Simulation summary

Task: estimate the r²SCAN+D4 result for germanium phosphide (P4/mmm, tetragonal).
Answer: cell volume V (Z = 4) 141.8 Å³ and volume per atom 17.72 Å³

Task: estimate the GGA-PBE result for H6KRbSi2 (R3m, rhombohedral).
Answer: volume of the conventional unit cell (hexagonal axes, 30 atoms) 546.6 Å³

Task: estimate the Tersoff (force field) result for Ge9Si5 (R3m, rhombohedral).
Answer: volume of the conventional unit cell (hexagonal axes, 42 atoms) 909.3 Å³

Task: estimate the r²SCAN result for Ba2BiGa3In4 (P-4m2, tetragonal).
Answer: unit cell volume (Z = 1) 285.6 Å³

Q: What does r²SCAN give for BBe2SiV2 (Cmcm, orthorhombic)?
A: The volume of the unit cell (Z = 4) is 229.2 Å³.

Q: What does r²SCAN give for EuRhIn2 (Cmcm)?
A: The conventional cell volume is 365.9 Å³ and the number of atoms in the cell is 16.

Q: What does r²SCAN give for AlCl3 (R-3c)?
A: The cell volume V (hexagonal axes, Z = 6) is 487.7 Å³ and the volume per atom is 20.32 Å³.

Q: What does r²SCAN give for Ga3Mn5 (Cmmm, orthorhombic)?
A: The unit cell volume (16 atoms) is 227.4 Å³ and the volume per atom is 14.21 Å³.

Q: What does LDA give for GeSb2Se2Te2 (R-3m, rhombohedral)?
A: The cell volume V (hexagonal axes, Z = 3) is 547.9 Å³.

Task: estimate the SevenNet-0 (machine-learned potential) result for AlAsBN (P3m1, trigonal).
Answer: unit cell volume 50.44 Å³, number of atoms in the cell 4 and volume per atom 12.61 Å³

Task: estimate the r²SCAN result for copper.
Answer: volume of the unit cell 45.95 Å³, number of atoms in the cell 4 and volume per atom 11.49 Å³

Task: estimate the r²SCAN result for Pd5Cu2Sb (I4/mmm).
Answer: conventional cell volume 234.7 Å³, number of atoms in the cell 16 and volume per atom 14.67 Å³